First-principles data

MnAl4C4 (P63/mmc) / r²SCAN / cell volume V (18 atoms): 201.4 Å³
GaAuTe2 (I-42d) / PBEsol+U / cell volume V: 471.9 Å³ / number of atoms in the cell: 16 / volume per atom: 29.49 Å³
AlTa6SiC4 (P-6m2) / PBEsol / cell volume V: 154.6 Å³ / number of atoms in the cell: 12
CoTaGe (P6_3mc) / HSE12s+SOC / volume of the conventional unit cell (6 atoms): 84.46 Å³
Zr5BSb3 (P6_3/mcm) / r²SCAN / cell volume V: 361.6 Å³ / number of formula units Z: 2
InTlN2 (Cm) / PET-OMAD-S (machine-learned potential) / unit cell volume: 263.0 Å³ / number of formula units Z: 4 / volume per atom: 16.44 Å³
NiAs-type CrTe (P6_3/mmc) / PET-OMat-S (machine-learned potential) / volume of the conventional unit cell (4 atoms): 93.15 Å³
CrFeBr4 (Fdd2) / r2SCAN+U+rVV10 / volume of the unit cell (Z = 8): 1227 Å³